First-principles data

monoclinic FeNiB (Cm, monoclinic) | GGA-PBE | unit cell volume 215.0 Å³ | number of formula units Z 8
cubic Li12Bi3Sb (Pm-3m, cubic) | r2SCAN meta-GGA | unit cell volume 292.9 Å³ | number of atoms in the cell 16
hexagonal Zr36Ga18N19 (P-6m2, hexagonal) | r2SCAN meta-GGA | volume of the unit cell (73 atoms) 1165 Å³ | volume per atom 15.96 Å³
monoclinic Cr3FeCo4 (P2_1/m, monoclinic) | PET-OMat-S (machine-learned potential) | conventional cell volume 170.2 Å³ | number of formula units Z 2
Rb2MnTe2 (Ibam) | r²SCAN+rVV10 | unit-cell volume (20 atoms) 774.8 Å³
orthorhombic Ca2Fe2Cu (Immm, orthorhombic) | SevenNet-l3i5 (machine-learned potential) (remark: not the ground state; doubtful: it relaxed to a cell whose proportions differ from the given one's by over 8%) | unit cell volume 205.8 Å³ | number of atoms in the cell 10
monoclinic scandium(III) sulfide (C2/c, monoclinic) | r²SCAN+D3(BJ) | volume of the conventional unit cell 416.8 Å³ | number of formula units Z 4 | volume per atom 20.84 Å³
La2SnSi3Sb2 (Fmmm) | GGA-PBEsol | conventional cell volume 737.4 Å³ | number of atoms in the cell 32
tetragonal TaPt2Ag (I4/mmm, tetragonal) | AM05 | volume of the conventional unit cell (Z = 2) 124.2 Å³
trigonal Mg3Cd2HgS6 (P3m1, trigonal) | r2SCAN meta-GGA | unit-cell volume 289.7 Å³ | number of atoms in the cell 12
monoclinic indium monotelluride (C2/m, monoclinic) | vdW-DF2 | unit cell volume (Z = 4) 333.1 Å³
orthorhombic BaZnIn2Ge (Imm2, orthorhombic) | r2SCAN meta-GGA | unit cell volume 261.1 Å³ | number of formula units Z 2
Cs2Pb2O3 (Pnma) | HSE06 hybrid DFT | volume of the conventional unit cell (Z = 4) 821.5 Å³ | volume per atom 29.34 Å³
Zr4Os2N (Fd-3m) | r2SCAN meta-GGA | unit cell volume (Z = 16) 1902 Å³ | volume per atom 16.98 Å³
orthorhombic K4Cu4SeS3 (Imm2, orthorhombic) | PET-MAD-S 1.6 (machine-learned potential) | unit cell volume 534.1 Å³ | number of formula units Z 2
Ho3Fe2Ga9 (C2/m) | GGA-PBE | unit cell volume (Z = 2) 489.7 Å³ | volume per atom 17.49 Å³
cubic Hf4IrRh3As4 (P-43m, cubic) | PET-OMat-S+D3(BJ) (machine-learned potential) | unit cell volume (Z = 1) 219.3 Å³
D022 niobium trialuminide | r2SCAN meta-GGA | volume of the conventional unit cell 125.7 Å³ | number of atoms in the cell 8
trigonal Hf5SiN3 (P3m1, trigonal) | r2SCAN meta-GGA | unit cell volume 129.1 Å³ | number of formula units Z 1
rhombohedral K3TaSeTe3 (R3m, rhombohedral) | MACE-MPA-0 (machine-learned potential) | cell volume (hexagonal axes, 24 atoms) 952.2 Å³
Ta3Ga (Pm-3n) | GGA-PBE | cell volume 140.0 Å³ | number of formula units Z 2
TlReOBr4 (C2/m) | r²SCAN+rVV10 | unit cell volume 360.5 Å³ | number of atoms in the cell 14
tetragonal Sn2Cd2S3Se (P4/mmm, tetragonal) | MACE-MPA-0 (machine-learned potential) | volume of the unit cell (8 atoms) 189.3 Å³ | volume per atom 23.66 Å³
rhombohedral SnSiC3 (R-3m, rhombohedral) | rVV10 | volume of the conventional unit cell (hexagonal axes, 30 atoms) 372.8 Å³ | volume per atom 12.43 Å³